First-principles data

[r²SCAN] (11-20) Al2CdO4 surface (R-3, No. 148): surface energy = 1.16 J m⁻²
[r²SCAN] FeB-type GeZr: cell length a = 7.102 angstrom, cell length b = 3.913 angstrom, c = 5.412 angstrom, ρ = 7.235 g cm⁻³, mean NN distance = 2.698 angstrom, closest atom–atom distance = 2.649 angstrom
[r²SCAN] (1 0 1) chalcopyrite-type N2NaP surface: surface energy = 1.82 J m⁻²
[r²SCAN] Y3Mg7Ir4 (C2/m): cell volume per atom = 20.3 A^3/atom
[r²SCAN shifted to the HSE06 gap] H6K2Zr (Ama2, No. 40): direct absorption edge (α = 1 μm⁻¹) = 4.34 eV, calculated offset of the absorption onset above the band gap = 0.07 eV, direct absorption edge (α = 10 μm⁻¹) = 4.61 eV, α_direct at λ = 589 nm = 0.00 per μm, photovoltaic efficiency limit of a 0.5 μm film from direct optical transitions = 0.0 %
[GGA-PBEsol] Cd4HgSeTe4 (R3m, No. 160): cell volume per atom = 33.0 A^3/atom
[r²SCAN+rVV10] C4H5ON2I (P-1, No. 2): electron effective mass m_n* (density of states) = 3.9 m0, conduction-band effective DOS at 300 K = 2e+20 cm⁻³, energy separation to the next conduction band = 0.11 eV, effective hole mass = 3.0 m0, m_dh* = 3.4 m0, 300 K effective density of valence-band states N_V = 1.6e+20 cm⁻³
[HSE] KCa4(BO3)3 (Ama2), interstitial O (remark: further charges may be stable): E(2-/0) - E_VBM = 2.49 eV, E_CBM - E(2-/0) = 4.00 eV
[AM05] C4HfWZr2 (Pmmm, No. 47): N(E) within ~0.2 eV of E_F = 0.329 states/eV per atom
[r²SCAN+U] starovaite (Cu5KO13V3): ΔE_f = -1.67 eV/atom
[r²SCAN] Ca4N4Re (P-1, No. 2), neutral nitrogen monovacancy (VN), N-rich limit: energy of formation = 2.88 eV
[r²SCAN+rVV10] GeHg2S (R3m, No. 160): unsigned quadrupole coupling constant (QCC) of S = 2.75 MHz, max. NQR freq. (S) = 1.38 MHz